First-principles data

[linear response in r2SCAN] La5AcIn2 (I4/mmm): electron-phonon coupling λ in r2SCAN = 2.69